With DFT (PBEsol), we obtain for Ag1 Ga2 P1 Se2 (space group I-4m2, no. 119) an atomic volume of 22.9 Å^3/atom.
Calculations on Cd3 O7 Pb2 (space group Cmc21, no. 36) with r2SCAN meta-GGA yield an atomic volume of 13.7 Å^3/atom.